Simulation summary

| Formula | Symmetry | Case | Method | Remark | Result |
|---|---|---|---|---|---|
| cubic In2O3 | - | bismuth substituting for indium, Wyckoff position 24d at (0.28, 0, 0.25), chemical potential limit that minimizes the defect formation energy | r²SCAN with HSE06 band edges | further charges may be stable | charge-state +2 formation energy (EF at the VB maximum) -2.81 eV; charge-state +1 formation energy (EF at the VB maximum) -1.27 eV; charge-state 0 formation energy (EF at the VB maximum) 0.55 eV |
| ScAlTeO6 | P-31c | missing oxygen atom, in the growth limit that most favours this defect | r²SCAN with HSE06 band edges | further charges may be stable | charge-state +2 formation energy (EF at the VB maximum) -2.25 eV; charge-state +1 formation energy (EF at the VB maximum) -0.18 eV; charge-state 0 formation energy (EF at the VB maximum) 2.05 eV |
| K2LiAlH6 | R-3m | Li on Al's site, site 3a at 0 0 0, in equilibrium with the phases into which the crystal would decompose | r²SCAN with HSE06 band edges | further charges may be stable | charge-state +1 formation energy (EF at the VB maximum) 2.56 eV; charge-state 0 formation energy (EF at the VB maximum) 2.32 eV; charge-state -2 formation energy (EF at the VB maximum) 7.26 eV |
| In4As3P | Pmm2 | arsenic-on-indium antisite defect, 1a site at x = 0, y = 0, z = 0, growth conditions giving the lowest defect formation energy | r²SCAN+rVV10 with HSE06 band edges | further charges may be stable | charge-state +2 formation energy (EF at the VB maximum) 0.59 eV; charge-state +1 formation energy (EF at the VB maximum) 0.93 eV |